Calculations on monoclinic Ca2ScIn2GaO8 (space group P2_1/m, monoclinic) with HSE06 yield a unit cell volume of 329.0 Å³ and a number of atoms in the cell of 28.
With PET-OMat-S (machine-learned potential), we obtain for cubic Mo6SnPb (space group Pm-3, cubic) a unit cell volume of 135.8 Å³ and a number of atoms in the cell of 8.
With r2SCAN+rVV10, we obtain for trigonal Mg3ICl5 (space group P31m, trigonal) a unit cell volume (Z = 1) of 223.5 Å³.
With r2SCAN+rVV10, we obtain for luzonite-type In3GaAs4 (space group P-43m, cubic) a unit cell volume of 213.4 Å³, a number of formula units Z of 1 and a volume per atom of 26.68 Å³.
With LDA, we obtain for HfTi2 (space group P6/mmm) a unit cell volume of 52.76 Å³ and a number of formula units Z of 1.
With PBEsol, we obtain for monoclinic Au2AsPO8 (space group C2, monoclinic) a unit cell volume (24 atoms) of 361.9 Å³.
Calculations on cubic AuGa2 (space group Fm-3m, cubic) with r2SCAN yield a unit cell volume (12 atoms) of 227.2 Å³ and a volume per atom of 18.93 Å³.
Calculations on tetragonal ZrTi2Ru (space group P4mm, tetragonal) with r2SCAN yield a unit cell volume of 69.04 Å³ and a number of formula units Z of 1.
With r2SCAN-L, we obtain for monoclinic H2MgHgO2F2 (space group Pm, monoclinic) a unit cell volume (8 atoms) of 84.24 Å³.
Calculations on hexagonal Zr5Sn3N (space group P6_3/mcm, hexagonal) with r2SCAN yield a unit cell volume of 357.5 Å³ and a number of atoms in the cell of 18.
With r2SCAN+rVV10, we obtain for orthorhombic KHC4O4F2 (space group Pbcm, orthorhombic) a unit cell volume (48 atoms) of 559.7 Å³.
With rigid-ion Morse (force field), we obtain for hexagonal strontia (SrO) (space group P6_3/mmc, hexagonal) a unit cell volume of 83.94 Å³ and a number of atoms in the cell of 4.